Simulation summary

orthorhombic Cs3OCl (Pnma, #62), positive charge carriers (holes); HSE06 + spin-orbit coupling (remark: The holes are so heavy that they may hop rather than move in bands, which the calculation assumes); maximum power factor divided by relaxation time at room temperature 9.5 ×10¹⁰ W/(m K² s); maximum power factor divided by relaxation time at 600 K 11 ×10¹⁰ W/(m K² s); maximum power factor divided by relaxation time at 900 K 12 ×10¹⁰ W/(m K² s)
Ag2BeSiS4 (I-4), electrons; HSE06 + spin-orbit coupling; (S²σ/τ)_max at room temperature subject to abs(S) ≥ 100 μV/K 2.2 ×10¹⁰ W/(m K² s); (S²σ/τ)_max at T = 600 K subject to abs(S) ≥ 100 μV/K 11 ×10¹⁰ W/(m K² s); (S²σ/τ)_max at T = 900 K subject to abs(S) ≥ 100 μV/K 33 ×10¹⁰ W/(m K² s)
tetragonal NdPt3B (P4mm, #99), positive charge carriers (holes); hybrid DFT (HSE06); maximum power factor divided by relaxation time at room temperature 0.29 ×10¹⁰ W/(m K² s); maximum power factor divided by relaxation time at 600 K 0.77 ×10¹⁰ W/(m K² s); maximum power factor divided by relaxation time at 900 K 1.6 ×10¹⁰ W/(m K² s)
trigonal yttrium oxycyanamide (P-3m1, #164), conduction-band electrons; HSE06 + spin-orbit coupling; maximum power factor divided by relaxation time at room temperature 4.0 ×10¹⁰ W/(m K² s); maximum power factor divided by relaxation time at 600 K 12 ×10¹⁰ W/(m K² s); maximum power factor divided by relaxation time at 900 K 26 ×10¹⁰ W/(m K² s)
MgTe2O5 (Pbcn), electrons; HSE06 + spin-orbit coupling; maximum power factor divided by relaxation time at room temperature 7.3 ×10¹⁰ W/(m K² s); maximum power factor divided by relaxation time at 600 K 16 ×10¹⁰ W/(m K² s)
tetragonal Zn2GeSiAs4 (I-42m, #121), positive charge carriers (holes); HSE06 + spin-orbit coupling; maximum power factor divided by relaxation time at room temperature 7.8 ×10¹⁰ W/(m K² s); maximum power factor divided by relaxation time at 600 K 31 ×10¹⁰ W/(m K² s); maximum power factor divided by relaxation time at 900 K 66 ×10¹⁰ W/(m K² s)
orthorhombic germanium monosulfide, positive charge carriers (holes); r2SCAN + spin-orbit coupling; (S²σ/τ)_max at room temperature subject to abs(S) ≥ 100 μV/K 6.0 ×10¹⁰ W/(m K² s)
double perovskite barium indium niobate, conduction-band electrons; r2SCAN + spin-orbit coupling; maximum power factor divided by relaxation time at room temperature 25 ×10¹⁰ W/(m K² s); maximum power factor divided by relaxation time at 600 K 38 ×10¹⁰ W/(m K² s); maximum power factor divided by relaxation time at 900 K 42 ×10¹⁰ W/(m K² s)
orthorhombic BeGeN2 (Pna21, #33), conduction-band electrons; HSE06 + spin-orbit coupling; maximum power factor divided by relaxation time at room temperature 2.5 ×10¹⁰ W/(m K² s); maximum power factor divided by relaxation time at 600 K 7.3 ×10¹⁰ W/(m K² s); maximum power factor divided by relaxation time at 900 K 22 ×10¹⁰ W/(m K² s)
tetragonal ZnBeTe2 (P-4m2, #115), conduction-band electrons; r2SCAN + spin-orbit coupling; maximum power factor divided by relaxation time at room temperature 13 ×10¹⁰ W/(m K² s); maximum power factor divided by relaxation time at 600 K 45 ×10¹⁰ W/(m K² s); maximum power factor divided by relaxation time at 900 K 87 ×10¹⁰ W/(m K² s)
inverse perovskite rubidium auride oxide, conduction-band electrons; HSE06 + spin-orbit coupling; maximum power factor divided by relaxation time at room temperature 8.6 ×10¹⁰ W/(m K² s); maximum power factor divided by relaxation time at 600 K 24 ×10¹⁰ W/(m K² s); maximum power factor divided by relaxation time at 900 K 43 ×10¹⁰ W/(m K² s)
Mg3ZnTe4 (P-43m), holes; HSE06 + spin-orbit coupling; maximum power factor divided by relaxation time at room temperature 7.4 ×10¹⁰ W/(m K² s); maximum power factor divided by relaxation time at 600 K 22 ×10¹⁰ W/(m K² s); maximum power factor divided by relaxation time at 900 K 40 ×10¹⁰ W/(m K² s)
monoclinic tribarium tungstate (C2/m, #12), conduction-band electrons; HSE06 + spin-orbit coupling; maximum power factor divided by relaxation time at room temperature 9.6 ×10¹⁰ W/(m K² s); maximum power factor divided by relaxation time at 600 K 28 ×10¹⁰ W/(m K² s); maximum power factor divided by relaxation time at 900 K 42 ×10¹⁰ W/(m K² s)
SrNb2O6 (Pbam), holes; HSE06 + spin-orbit coupling; maximum power factor divided by relaxation time at room temperature 15 ×10¹⁰ W/(m K² s); maximum power factor divided by relaxation time at 600 K 32 ×10¹⁰ W/(m K² s); maximum power factor divided by relaxation time at 900 K 44 ×10¹⁰ W/(m K² s)
monoclinic BaCaGeS4 (P21/m, #11), positive charge carriers (holes); r2SCAN + spin-orbit coupling; maximum power factor divided by relaxation time at room temperature 11 ×10¹⁰ W/(m K² s); maximum power factor divided by relaxation time at 600 K 20 ×10¹⁰ W/(m K² s); maximum power factor divided by relaxation time at 900 K 28 ×10¹⁰ W/(m K² s)
tetragonal MgHfN2 (I41/amd, #141), conduction-band electrons; HSE06 + spin-orbit coupling; maximum power factor divided by relaxation time at room temperature 3.3 ×10¹⁰ W/(m K² s); maximum power factor divided by relaxation time at 600 K 9.1 ×10¹⁰ W/(m K² s); maximum power factor divided by relaxation time at 900 K 17 ×10¹⁰ W/(m K² s)
rhombohedral silica (R-3, #148), positive charge carriers (holes); r2SCAN + spin-orbit coupling (remark: The holes are so heavy that they may hop rather than move in bands, which the calculation assumes); maximum power factor divided by relaxation time at room temperature 7.9 ×10¹⁰ W/(m K² s); maximum power factor divided by relaxation time at 600 K 9.2 ×10¹⁰ W/(m K² s); maximum power factor divided by relaxation time at 900 K 10 ×10¹⁰ W/(m K² s)
Ba2InGaO5 (Imma), holes; r2SCAN + spin-orbit coupling; maximum power factor divided by relaxation time at room temperature 7.6 ×10¹⁰ W/(m K² s); maximum power factor divided by relaxation time at 600 K 14 ×10¹⁰ W/(m K² s); maximum power factor divided by relaxation time at 900 K 20 ×10¹⁰ W/(m K² s)
K3Si(NO3)F6 (P63/mmc), electrons; r2SCAN + spin-orbit coupling (remark: The electrons are so heavy that they may hop rather than move in bands, which the calculation assumes); maximum power factor divided by relaxation time at room temperature 3.6 ×10¹⁰ W/(m K² s); maximum power factor divided by relaxation time at 600 K 3.0 ×10¹⁰ W/(m K² s); maximum power factor divided by relaxation time at 900 K 2.3 ×10¹⁰ W/(m K² s)
monoclinic KInP2S7 (C2, #5), conduction-band electrons; HSE06 + spin-orbit coupling; maximum power factor divided by relaxation time at room temperature 9.1 ×10¹⁰ W/(m K² s); maximum power factor divided by relaxation time at 600 K 13 ×10¹⁰ W/(m K² s); maximum power factor divided by relaxation time at 900 K 13 ×10¹⁰ W/(m K² s)
tetragonal BiZnO2F (P4mm, #99), conduction-band electrons; HSE06 + spin-orbit coupling; maximum power factor divided by relaxation time at room temperature 2.6 ×10¹⁰ W/(m K² s); maximum power factor divided by relaxation time at 600 K 7.4 ×10¹⁰ W/(m K² s); maximum power factor divided by relaxation time at 900 K 13 ×10¹⁰ W/(m K² s)
rhombohedral CaBi3O6 (R-3, #148), positive charge carriers (holes); HSE06 + spin-orbit coupling; maximum power factor divided by relaxation time at room temperature 1.3 ×10¹⁰ W/(m K² s); maximum power factor divided by relaxation time at 600 K 4.0 ×10¹⁰ W/(m K² s); maximum power factor divided by relaxation time at 900 K 6.2 ×10¹⁰ W/(m K² s)
YScO2Se (P21/m), electrons; HSE06 + spin-orbit coupling; maximum power factor divided by relaxation time at room temperature 7.1 ×10¹⁰ W/(m K² s); maximum power factor divided by relaxation time at 600 K 20 ×10¹⁰ W/(m K² s); maximum power factor divided by relaxation time at 900 K 37 ×10¹⁰ W/(m K² s)
monoclinic Ca3Ta2O8 (C2/c, #15), positive charge carriers (holes); r2SCAN + spin-orbit coupling; maximum power factor divided by relaxation time at room temperature 14 ×10¹⁰ W/(m K² s); maximum power factor divided by relaxation time at 600 K 16 ×10¹⁰ W/(m K² s); maximum power factor divided by relaxation time at 900 K 15 ×10¹⁰ W/(m K² s)